Computed values

Compound; Space group; Case; Method; Remark; Result
Ag4SnP10; R3m; -; DFT (r2SCAN); -; "S_vib(50 K) 52 J/(mol K); S_vib(100 K) 148 J/(mol K); S_vib(200 K) 310 J/(mol K); S_vib(298 K) 434 J/(mol K); S_vib(600 K) 675 J/(mol K); S_vib(1000 K) 862 J/(mol K)"
CaCuAu; C2/m, monoclinic; -; DFT (r2SCAN); -; "distance to the convex hull 73 meV per atom; E_coh 3.63 eV per atom; density of states at the Fermi energy 0.33 per eV per atom; unenhanced Sommerfeld coefficient γ 2.34 mJ/(mol K²); ρ 8.26 g/cm^3; ΔEf with SOC -0.501 eV per atom"
Nb6PtAl; Pm-3, cubic; -; PBEsol+DMFT; -; Sommerfeld constant 40.912 mJ/(mol K²)
Ca2MnRh3As4; P-4m2, tetragonal; -; DFT (r2SCAN); -; "distance to the convex hull 89 meV per atom; E_coh 4.32 eV per atom; density of states at the Fermi energy 0.60 per eV per atom; unenhanced Sommerfeld coefficient γ 14.0 mJ/(mol K²); ρ 6.75 g/cm^3"
CaRuCoSi2; I-4m2; (100) surface, 8.0 Å film; PBEsol+DMFT; doubtful: the k-mesh, or the interpolation on it, may be too coarse; Sommerfeld constant 8.215 mJ/(mol K²)
Mg3AuZn2; P4/mmm, tetragonal; -; DFT (r2SCAN); -; "distance to the convex hull 81 meV per atom; E_coh 2.17 eV per atom; density of states at the Fermi energy 0.29 per eV per atom; unenhanced Sommerfeld coefficient γ 4.08 mJ/(mol K²); ρ 6.37 g/cm^3; ΔEf with SOC -0.262 eV per atom"
La5BiS4; I4/mmm, tetragonal; -; r2SCAN+rVV10; -; "distance to the convex hull 102 meV per atom; E_coh 5.73 eV per atom; density of states at the Fermi energy 0.48 per eV per atom; unenhanced Sommerfeld coefficient γ 11.4 mJ/(mol K²); ρ 6.20 g/cm^3; ΔEf with SOC -2.132 eV per atom"
Cu2CdO4; Fd-3m; -; PBEsol+DMFT; doubtful: the run may have ended in a false, metastable or unconverged electronic or spin state; Sommerfeld constant 47.481 mJ/(mol K²)